The (010) surface of La₂Ru₂Ga₃ (#2) (outermost layer La, subsurface Ga) was studied in r²SCAN, where its La surface-atom displacement along the outward normal, referenced to the slab center equals -0.27 Å.
The (311) surface of cubic double perovskite Sr₂AlTaO₆ (outermost layer a half-occupied layer of Ta, subsurface SrO₃) was studied in r²SCAN, where its Ta surface-atom displacement along the outward normal, referenced to the slab center equals -0.18 Å.
Within r2SCAN+rVV10, the (001) surface of GaSbS₃ (#62) (outermost layer S, subsurface Sb) is found to have a S surface-atom displacement along the outward normal, referenced to the slab center of -0.03 Å.
The (001) surface of Ba₅Mo₂N₇ (#2) (outermost layer MoN, subsurface BaN) was studied in r²SCAN, where its N surface-atom displacement along the outward normal, referenced to the slab center equals -0.18 Å and its Mo surface-atom displacement along the outward normal, referenced to the slab center equals -0.20 Å.
The (101) surface of CaNi2P2 (I4/mmm) (ending in half a plane of Ca over Ni) was studied in r²SCAN, where its Ca surface-atom displacement along the outward normal, referenced to the slab center equals -0.14 Å.
Within r²SCAN, the (100) surface of MgZnO2 (Pna21) (ending in MgZnO2 over MgZnO2) is found to have a Zn surface-atom displacement along the outward normal, referenced to the slab center of -0.36 Å, an O surface-atom displacement along the outward normal, referenced to the slab center of -0.06 Å and a Mg surface-atom displacement along the outward normal, referenced to the slab center of -0.17 Å.
Within r²SCAN, the (10-1) surface of Sr2CaIrO6 (P21/c) (ending in O over O and O) is found to have an O surface-atom displacement along the outward normal, referenced to the slab center of -0.31 Å.
Within r²SCAN, the (100) surface of Ga₇AlAs₈ (#216) (outermost layer a half-occupied layer of Ga, subsurface 4 As) is found to have a Ga surface-atom displacement along the outward normal, referenced to the slab center of -1.17 Å.
Within r²SCAN, the (011) surface of La₃Au₄Zn₄ (#71) (outermost layer LaZn, subsurface Au) is found to have a Zn surface-atom displacement along the outward normal, referenced to the slab center of -0.25 Å and a La surface-atom displacement along the outward normal, referenced to the slab center of -0.15 Å.
The (110) surface of defect chalcopyrite ZnGa₂Te₄ (#82) (outermost layer a half-occupied layer of GaTe₂, subsurface Te) was studied in r2SCAN+rVV10, where its Ga surface-atom displacement along the outward normal, referenced to the slab center equals -0.51 Å.
Within r2SCAN+rVV10, the (100) surface of La₃Te₄ (#220) (outermost layer a half-occupied layer of La, subsurface 2 Te) is found to have a La surface-atom displacement along the outward normal, referenced to the slab center of -0.38 Å.
Within r²SCAN, the (011) surface of SrGa₂S₄ (#66) (outermost layer 2 S, subsurface Ga) is found to have a S surface-atom displacement along the outward normal, referenced to the slab center of 0.07 Å.